First-principles data

We ran r2SCAN meta-GGA on Mn3Ni in I4/mmm and found that its unit cell volume is 103.2 Å³ and its number of atoms in the cell is 8.
We ran r2SCAN meta-GGA on YRh2Sn in I4/mmm and found that its unit cell volume is 144.0 Å³ and its number of formula units Z is 2.
We ran DFT (PBEsol) on face-centered cubic Pd and found that its unit cell volume (4 atoms) is 58.17 Å³.
When SrHfO3 in Pnma is calculated with optB86b-vdW, the unit cell volume is 273.6 Å³ and the number of formula units Z is 4.
We ran r2SCAN meta-GGA on NbMoPd in No. 129 and found that its unit cell volume (Z = 2) is 97.15 Å³ and its volume per atom is 16.19 Å³.
When C6H4KNO3 in No. 14 is calculated with r²SCAN+rVV10, the unit cell volume (60 atoms) is 641.4 Å³.
We ran r²SCANh on BaMgSe2 in No. 166 and found that its unit cell volume (hexagonal axes) is 333.0 Å³ and its number of atoms in the cell is 12.
When CaMgNH in No. 119 is calculated with DFT (PBE), the unit cell volume (16 atoms) is 216.6 Å³.
We ran DFT (PBE) on RuNiSi4 in No. 12 and found that its unit cell volume (Z = 4) is 336.6 Å³.
We ran HSE06 hybrid DFT on ScTe in P63/mmc and found that its unit cell volume is 199.8 Å³ and its number of formula units Z is 4.
We ran r²SCAN+rVV10 on Al2Si2TeSe in P2/m and found that its unit cell volume is 304.3 Å³ and its number of formula units Z is 2.
When WCoRh7 in No. 42 is calculated with DFT (PBEsol), the unit cell volume is 481.1 Å³ and the number of formula units Z is 4.
When TaNbN2 in No. 8 is calculated with MACE-MPA-0 (machine-learned potential), the unit cell volume is 203.9 Å³ and the number of formula units Z is 4.
When Mo2SiGe3 in No. 5 is calculated with DFT (PBEsol), the unit cell volume is 173.6 Å³ and the number of formula units Z is 2.
When Bi2AsS2 in C2/m is calculated with r²SCAN+rVV10, the unit cell volume is 515.8 Å³ and the number of atoms in the cell is 20.
We ran r2SCAN meta-GGA on RbSiH3 in No. 11 and found that its unit cell volume (10 atoms) is 183.1 Å³.
We ran DFT (PBEsol) on Bi2Ta3NbGe4Sb2 in No. 107 and found that its unit cell volume is 463.0 Å³ and its number of formula units Z is 2.
We ran rev-vdW-DF2 on Mn2PI in No. 156 (remark: not the ground state) and found that its unit cell volume is 103.2 Å³ and its number of atoms in the cell is 4.
When ZrTi3O8 in P2/m is calculated with rigid-ion Morse (force field), the unit cell volume is 132.5 Å³ and the number of atoms in the cell is 12.
When Zr2MoWO10 in Cm is calculated with r2SCAN meta-GGA, the unit cell volume (28 atoms) is 380.6 Å³.
When Hg4Ag in No. 87 is calculated with SOGGA, the unit cell volume (Z = 2) is 206.5 Å³ and the volume per atom is 20.65 Å³.
When Sc4S3O3 in No. 5 is calculated with r2SCAN meta-GGA, the unit cell volume is 343.2 Å³ and the number of atoms in the cell is 20.
When TiFeCoGe in No. 216 is calculated with r2SCAN meta-GGA, the unit cell volume is 195.7 Å³ and the number of formula units Z is 4.
When CuAlSnF7 in No. 129 is calculated with r²SCAN+rVV10, the unit cell volume (Z = 2) is 313.2 Å³ and the volume per atom is 15.66 Å³.
When ZrAgAu4 in No. 216 is calculated with DFT-LDA, the unit cell volume is 429.5 Å³, the number of formula units Z is 4 and the volume per atom is 17.89 Å³.
When Al7P3As3Sb in No. 160 is calculated with r2SCAN meta-GGA, the unit cell volume (hexagonal axes, 42 atoms) is 953.4 Å³.
We ran r2SCAN meta-GGA on AcPd2P2 in No. 139 and found that its unit cell volume is 186.5 Å³ and its number of formula units Z is 2.
When Cs2KTlBr6 in No. 225 is calculated with r²SCAN+rVV10, the unit cell volume is 1542 Å³, the number of atoms in the cell is 40 and the volume per atom is 38.54 Å³.
We ran MACE-MPA-0 (machine-learned potential) on TiCu in No. 51 and found that its unit cell volume is 57.63 Å³ and its number of atoms in the cell is 4.
When Ag2HfSiO5 in No. 62 is calculated with r2SCAN meta-GGA, the unit cell volume (36 atoms) is 455.0 Å³.
We ran DFT (PBEsol) on IrPt2Al4 in No. 12 and found that its unit cell volume (Z = 2) is 215.8 Å³.
When Hf6CoIn2 in No. 189 is calculated with BEEF-vdW, the unit cell volume is 189.3 Å³ and the number of atoms in the cell is 9.